Cs4NaPu3O12 [I4/m] by r2SCAN+U → other spins edge below the valence band top 0.25 eV, other spins edge above the conduction band bottom 0.42 eV